compound  symmetry  system  theory  result
LaRh4Bi12  Im-3, cubic  -  r²SCAN+rVV10  ε′(633 nm) -4.2; imaginary permittivity ε″ at 633 nm 34
Ni7PdSi8  P-1, triclinic  -  DFT (r2SCAN)  rms atomic displacement of nickel per Cartesian direction at 0 K 0.040 angstrom; rms atomic displacement of palladium per Cartesian direction at 0 K 0.034 angstrom; rms atomic displacement of silicon per Cartesian direction at 0 K 0.047 angstrom
P63/mmc Ru(10-10) on P-62m TaN(10-10)  -  -  r²SCAN+rVV10  work of separation 4.39 J/m2; minimum atom–atom distance between film and substrate 2.14 angstrom; work function difference (Ru minus TaN) 0.302 eV
Ba2GeO4  I4/mmm, tetragonal  cell parameters taken from Ba2SnO4  sX-LDA  calculated bandgap energy 3.38 eV
Na2IrCuH6  P-3m1, trigonal  -  DFT (r2SCAN)  m_h* (ab plane) 2.9 m0; hole effective mass along the c axis 0.86 m0
Na2OsO5  Cc, monoclinic  -  DFT (r2SCAN)  ΔE_hull 0.0 meV per atom; cohesive energy (E_coh) 4.47 eV per atom; density 4.70 g cm⁻³; SOC-corrected formation energy -1.408 eV per atom
chalcostibite CuSbS2  Pnma, orthorhombic  external pressure of 6 GPa  DFT (r2SCAN)  largest Cu–ligand distance in the first coordination shell 2.265 angstrom; volume strain ε_V -8.736 %
Sr3C3Te  P-6m2, hexagonal  -  DFT (r2SCAN)  ordinary refractive index 2.185; n (E ∥ c) 2.580
TiNb5C4  C2/m, monoclinic  -  r²SCAN+DMFT at 600 K with a fixed double counting  magnetic-ion character at the poorer band edge in DMFT, set to 0 if gapless or if a wide band determines the gap 0.00 %
AsO2  Pc, monoclinic  -  r²SCAN+rVV10  hole effective mass along the b axis 1.3 m0; hole effective mass along [100] 1.6 m0; hole effective mass perpendicular to the ab plane 8.5 m0
BaAg2SiSe4  I222, orthorhombic  -  r²SCAN+rVV10  ∂E_g/∂p -53.1 meV/GPa; calculated band gap volume deformation potential 2.10 eV; calculated derivative of the smallest direct gap with respect to ln V 1.93 eV; inverse volume compressibility 39.5 GPa
ordered In0.75Ga0.25P  P-43m, cubic  -  DFT (r2SCAN)  rms atomic displacement of indium per Cartesian direction at 298 K 0.096 angstrom; rms atomic displacement of gallium per Cartesian direction at 298 K 0.092 angstrom; rms atomic displacement of phosphorus per Cartesian direction at 298 K 0.089 angstrom